Simulation summary

When GaAlP2 in #115 is calculated with GFN1-xTB (tight binding), the unit cell volume is 87.69 Å³, the number of formula units Z is 1 and the volume per atom is 21.92 Å³.
We ran SevenNet-l3i5 (machine-learned potential) on RuRh3Al4 in #47 and found that its conventional cell volume is 108.0 Å³, its number of atoms in the cell is 8 and its volume per atom is 13.50 Å³.
When SrCaAu2In4 in Amm2 is calculated with r2SCAN, the unit cell volume (16 atoms) is 392.8 Å³ and the volume per atom is 24.55 Å³.
When Hg2Be2S3Se in #156 is calculated with PBE, the conventional cell volume is 168.2 Å³, the number of formula units Z is 1 and the volume per atom is 21.03 Å³.
We ran r2SCAN on RbNa2TcO4 in #82 and found that its unit-cell volume (Z = 2) is 268.3 Å³.
When Ca2Sb in #129 is calculated with r2SCAN+SOC, the cell volume V is 188.2 Å³ and the number of atoms in the cell is 6.
When MgZnSn2O6 in R3 is calculated with MACE-MPA-0 (machine-learned potential), the cell volume (hexagonal axes, 30 atoms) is 352.5 Å³.
When SrIn2I8 in I422 is calculated with r2SCAN+rVV10, the unit cell volume is 1092 Å³, the number of formula units Z is 2 and the volume per atom is 49.62 Å³.